cubic hafnium phosphide Hf3P4 (space group I-43d) by r2SCAN => unit cell volume (Z = 4) 479.6 Å³
tetragonal silver gold chloride Ag3AuCl4 (space group I4/mmm) by GFN1-xTB (tight binding) (remark: doubtful: it relaxed to a cell whose proportions differ from the given one's by over 8%) => unit cell volume (16 atoms) 348.0 Å³
rhombohedral Ni-Cu-Al compound Ni2CuAl4 (space group R-3m) by MACE-MPA-0 (machine-learned potential) => unit cell volume (hexagonal axes, 21 atoms) 282.6 Å³
RbCl3 (space group Pnma) by r2SCAN+rVV10 => unit cell volume (16 atoms) 464.0 Å³
orthorhombic zirconium platinum silicide ZrPtSi2 (space group Cmcm) by PBEsol => unit cell volume (16 atoms) 258.9 Å³
orthorhombic O4 Se1 Te1 (space group Pmc21) by r2SCAN => unit cell volume 179.6 Å³, number of atoms in the cell 12
hexagonal C1 Nb2 Pb1 (space group P63/mmc) by PET-OMat-S (machine-learned potential) => unit cell volume 133.6 Å³, number of atoms in the cell 8, volume per atom 16.70 Å³
AlB2-type terbium diboride by PBE => unit cell volume (Z = 1) 36.90 Å³
Ag8Zn16B8O31Se (space group Cm) by r2SCANh => unit cell volume (128 atoms) 1353 Å³
TiZnPt10P2 (space group I4/mmm) by PBEsol => unit cell volume (Z = 2) 415.5 Å³
niobium by MACE-MPA-0 (machine-learned potential) => unit cell volume 36.50 Å³, number of atoms in the cell 2, volume per atom 18.25 Å³
Tl2CdSnTe4 (space group I-42m) by HSE06 => unit cell volume (Z = 2) 687.5 Å³